DFT results

- LiCa2NS (#123): r2SCAN+D3(BJ) volume of the unit cell 86.63 Å³, number of formula units Z 1
- Ba2HfO4 (#139): optB88-vdW cell volume V (14 atoms) 236.5 Å³, volume per atom 16.89 Å³